r2SCAN predicts that tetragonal CrMn4Co3 (#123) has a wavelength of the reflectance dip of 610 nm and a dip reflectivity R_dip of 50 %.
r2SCAN predicts that orthorhombic Y2Pd3Ga5 (#72) has a wavelength of the reflectance dip of 420 nm and a dip reflectivity R_dip of 42 %.
r2SCAN predicts that tetragonal V4Mn3Rh (#123) has a wavelength of the reflectance dip of 430 nm and a dip reflectivity R_dip of 50 %.
r2SCAN predicts that rhombohedral Y8C3Se4S (#166) has a wavelength of the reflectance dip of 420 nm and a dip reflectivity R_dip of 21 %.
r2SCAN gives trigonal Sc2Mg (#164) a wavelength of the reflectance dip of 560 nm and a dip reflectivity R_dip of 53 %.
r2SCAN predicts that hexagonal YPtCu (#187) has a wavelength of the reflectance dip of 700 nm and a dip reflectivity R_dip of 46 %.
r2SCAN+rVV10 gives Nb2NiSe4S2 (C2/m) a wavelength of the reflectance dip of 450 nm and a dip reflectivity R_dip of 32 %.
r2SCAN predicts that CaRh4Si2 (P42/mnm) has a wavelength of the reflectance dip of 600 nm and a dip reflectivity R_dip of 56 %.